* Cu2HgSiTeS3 (Cm), Cr on Cu's site: r2SCAN with HSE06 band edges zero-phonon line (ZPL) for hole capture at q = 0 0.95 eV, Franck-Condon shift d_FC for capture of a hole by a center of charge 0 0.31 eV, mean phonon energy ħω for hole capture at q = 0 19 meV, classical activation energy for non-radiative capture of a hole by the defect with charge 0 0.33 eV, luminescence band maximum for radiative capture of a hole by the defect with charge 0 0.64 eV, emission FWHM at 300 K for hole capture in charge state 0 0.30 eV
* stannite-type Cu2CdSnTe4, Te-site F: r2SCAN+rVV10 with HSE06 band edges zero-phonon line (ZPL) for hole capture at q = 0 0.54 eV, Franck-Condon shift d_FC for capture of a hole by a center of charge 0 0.32 eV, mean phonon energy ħω for hole capture at q = 0 15 meV, lower bound on the Huang–Rhys factor S for hole capture in charge state 0 21.6, classical activation energy for non-radiative capture of a hole by the defect with charge 0 0.04 eV